Within r2SCAN+U, VO2 [C2/m] (at 600 K) is found to have a median free path ℓ of the phonons that carry heat of 16 nm, a κ-weighted median phonon speed of 3.9 km s⁻¹ and a median relaxation time of heat-carrying phonons of 3.3 ps.
B1 NbC (at 600 K) was studied in r²SCAN, where its median free path ℓ of the phonons that carry heat equals 68 nm, its κ-weighted median phonon speed equals 3.2 km s⁻¹ and its median relaxation time of heat-carrying phonons equals 21 ps.
Within r2SCAN+U, SrCo3(P2O7)2 [P21/c] (at 300 K) is found to have a median free path ℓ of the phonons that carry heat of 27 nm, a κ-weighted median phonon speed of 3.2 km s⁻¹ and a median relaxation time of heat-carrying phonons of 7.4 ps.
Within r²SCAN, ordered Sc2Se0.5S2.5 [C2/m] (at 300 K) is found to have a median free path ℓ of the phonons that carry heat of 27 nm, a κ-weighted median phonon speed of 2.6 km s⁻¹ and a median relaxation time of heat-carrying phonons of 9.5 ps.